Formula & Symmetry & Theory & Result \\
\hline
DyCuGe & P6$_3$mc & r²SCANh & conventional cell volume 112.1 Å³; number of atoms in the cell 6 \\
Mg$_2$Pb$_2$PAs$_3$ & C2 & r²SCAN & conventional cell volume 456.1 Å³; number of formula units Z 2; volume per atom 28.50 Å³ \\
Mg2AlGa3O8 & R-3m & MACE-MPA-0 (machine-learned potential) & conventional cell volume (hexagonal axes, 42 atoms) 440.5 Å³ \\
Zr$_3$VC$_3$N & R3m & SG4 & conventional cell volume (hexagonal axes) 275.1 Å³; number of atoms in the cell 24 \\
Cu2CdSiSe2S2 & C2 & r²SCAN & conventional cell volume 329.9 Å³; number of formula units Z 2 \\
Tl$_3$NbS$_4$ & I$\bar{4}$3m & r²SCAN+rVV10 & conventional cell volume (Z = 2) 445.4 Å³; volume per atom 27.84 Å³ \\
Zr$_4$VGaSb$_2$ & I4/mcm & GGA-PBE & conventional cell volume 645.8 Å³; number of formula units Z 4; volume per atom 20.18 Å³ \\
BaAg$_2$In & P6$_3$/mmc & r²SCAN & conventional cell volume (8 atoms) 231.2 Å³ \\
NaInRe$_2$O$_8$ & I$\bar{4}$ & r²SCAN & conventional cell volume 378.1 Å³; number of atoms in the cell 24 \\
CsN3 & P4/mmm & r²SCAN+rVV10 & conventional cell volume (Z = 1) 88.08 Å³; volume per atom 22.02 Å³ \\
Ga4AsPSb2 & I-4 & HSE12 & conventional cell volume 397.4 Å³; number of formula units Z 2 \\
AuAg$_4$ & I4/m & GGA-PBEsol & conventional cell volume 167.1 Å³; number of formula units Z 2 \\
HfCoGe$_2$ & P4/nmm & r²SCAN & conventional cell volume 126.2 Å³; number of formula units Z 2; volume per atom 15.78 Å³ \\
Ti3SiO8 & C2 & SevenNet-l3i5 (machine-learned potential) & conventional cell volume 540.0 Å³; number of atoms in the cell 24 \\
alpha-PbO & P4/nmm & r²SCAN+rVV10 & conventional cell volume 79.32 Å³; number of formula units Z 2 \\
Ru2CO & R3m & GGA-PBEsol & conventional cell volume (hexagonal axes, 12 atoms) 125.6 Å³; volume per atom 10.47 Å³ \\